DFT results

With DFT-r2SCAN, we obtain for Ag₅SbSe₄ [No. 36] a nearest-neighbour Ag–Se distance of 2.59 Å and a nearest-neighbour Sb–Se distance of 2.59 Å.
With DFT-r2SCAN, we obtain for SrTiSi3O9 [P-6c2] (remark: signs depend on the cell's orientation) a linear electrooptic coefficient r22 (ionic term) of -1.11 pm/V.